DFT results

Calculations on CaTiVCoCu (space group R-3m) with DFT (r2SCAN) (remark: the magnetic order is undecided) yield a magnetic moment of 0.00 μ_B/atom.
With r2SCAN+U+rVV10, we obtain for SrPb2CrCl8 (space group P2/m, monoclinic) a magnetic moment of 0.00 μ_B/atom.
Calculations on ZrTa2C3 (space group Immm, orthorhombic) with DFT (r2SCAN) yield a magnetic moment of 0.00 μ_B/atom.
With DFT (r2SCAN), we obtain for UPd2P2 (space group P-3m1, trigonal) a magnetic moment of 0.51 μ_B/atom.